First-principles data

| compound | space group | theory | result |
|---|---|---|---|
| MgAl10O16 | R3m | DFT-r2SCAN | mean phonon frequency (Mg) 381 cm-1; mean phonon frequency (Al) 444 cm-1; mean phonon frequency (O) 530 cm-1 |
| CH₃NH₃F | R3m | r2SCAN+rVV10 | mean phonon frequency (C) 696 cm-1; mean phonon frequency (H) 1719 cm-1; mean phonon frequency (N) 699 cm-1; mean phonon frequency (F) 195 cm-1 |
| Zr₂Ru₃Sb₂ | R3m | DFT-r2SCAN | mean phonon frequency (Zr) 185 cm-1; mean phonon frequency (Ru) 175 cm-1; mean phonon frequency (Sb) 153 cm-1 |
| LaCoC2 | Cc | DFT-r2SCAN | mean phonon frequency 386 cm-1; Debye temperature of the mean phonon frequency 740 K; widest phonon gap 749 cm-1; zero point energy 71.8 meV/atom; isochoric specific heat at 298 K 0.340 J/(g K) |
| Bi2O2Te | I4/mmm | DFT-r2SCAN | mean phonon frequency (Bi) 82 cm-1; mean phonon frequency (O) 330 cm-1; mean phonon frequency (Te) 77 cm-1 |
| BaY₂Ge₃O₁₀ | P2₁/m | DFT-r2SCAN | mean phonon frequency (Ba) 95 cm-1; mean phonon frequency (Y) 191 cm-1; mean phonon frequency (Ge) 300 cm-1; mean phonon frequency (O) 446 cm-1 |
| TiRuRhGa | F4̄3m | DFT-r2SCAN | mean phonon frequency (Ti) 249 cm-1; mean phonon frequency (Ru) 189 cm-1; mean phonon frequency (Rh) 179 cm-1; mean phonon frequency (Ga) 190 cm-1 |
| Sr₃ScRhO₆ | R3̄c | DFT-r2SCAN | mean phonon frequency (Sr) 148 cm-1; mean phonon frequency (Sc) 297 cm-1; mean phonon frequency (Rh) 258 cm-1; mean phonon frequency (O) 398 cm-1 |
| CuAl | Pnma | DFT-r2SCAN | mean phonon frequency (Cu) 158 cm-1; mean phonon frequency (Al) 260 cm-1 |
| BaSrZnN₂ | I4mm | DFT-r2SCAN | mean phonon frequency (Ba) 103 cm-1; mean phonon frequency (Sr) 111 cm-1; mean phonon frequency (Zn) 182 cm-1; mean phonon frequency (N) 361 cm-1 |
| Mn₂Ir | Cmcm | DFT-r2SCAN | mean phonon frequency (Mn) 206 cm-1; mean phonon frequency (Ir) 120 cm-1 |
| AgCu2TaSe4 | P-42m | r2SCAN+rVV10 | mean phonon frequency (Ag) 90 cm-1; mean phonon frequency (Cu) 141 cm-1; mean phonon frequency (Ta) 157 cm-1; mean phonon frequency (Se) 165 cm-1 |